DFT results

| Compound | Symmetry | Theory | Hydrostatic pressure coefficient of the energy gap [meV/GPa] | Calculated derivative of the band gap with respect to ln V [eV] | Calculated direct-gap volume deformation potential aV [eV] | d ln M/d ln V | Bulk modulus of elasticity [GPa] |
|---|---|---|---|---|---|---|---|
| MgV2O4 | P-1 | r2SCAN+U | -10.3 | 1.50 | 0.72 | 0.26 | 146 |